DFT results

La₄Rh₇Sb₆ in Im3̄m was studied in r²SCAN, where its E above hull equals 32 meV/atom, its atomization energy per atom equals 4.99 eV/atom, its DOS at the Fermi level equals 0.58 per eV per atom, its unrenormalised electronic heat capacity coefficient equals 23.3 mJ/(mol K²), its ρ_calc equals 9.16 g/cm3 and its spin-orbit-corrected formation energy per atom equals -0.920 eV/atom.

BaRh₆As₄ in P6̄m2 was studied in r²SCAN, where its E above hull equals 98 meV/atom, its atomization energy per atom equals 4.81 eV/atom, its DOS at the Fermi level equals 0.49 per eV per atom, its unrenormalised electronic heat capacity coefficient equals 12.6 mJ/(mol K²) and its ρ_calc equals 9.80 g/cm3.

SrCu(OH)4·H2O in P2/c was studied in r²SCAN, where its heat capacity at constant volume (50 K) equals 35 J/(mol K), its heat capacity at constant volume (100 K) equals 84 J/(mol K), its heat capacity at constant volume (200 K) equals 150 J/(mol K), its heat capacity at constant volume (298 K) equals 188 J/(mol K), its heat capacity at constant volume (600 K) equals 240 J/(mol K) and its heat capacity at constant volume (1000 K) equals 268 J/(mol K).

Within r²SCAN, glassy Ta₃₉Ti₂₉Nb₈B₂₄ (remark: a learned potential made the glass) is found to have a DOS at the Fermi level of 0.73 per eV per atom and a Sommerfeld constant from the bare density of states of 2.0 ×10⁻⁴ k_B/K per atom.